Simulation summary

Crystal & Symmetry & Theory & Result \\
\hline
tetragonal SrMgAuSi$_{2}$ & I$\bar{4}$m2, tetragonal & HISS+SOC & unit-cell volume 202.3 Å³; number of formula units Z 2; volume per atom 20.23 Å³ \\
LuInTe2 & I4/mcm & SevenNet-0 (machine-learned potential) & unit-cell volume (Z = 4) 562.6 Å³; volume per atom 35.16 Å³ \\
orthorhombic CaPdS$_{2}$O & Cmcm, orthorhombic & MACE-MPA-0 (machine-learned potential) & unit-cell volume (20 atoms) 354.6 Å³ \\
tetragonal RbNaMgTiO$_{4}$ & I$\bar{4}$, tetragonal & DFT-PBEsol & unit-cell volume 243.0 Å³; number of formula units Z 2 \\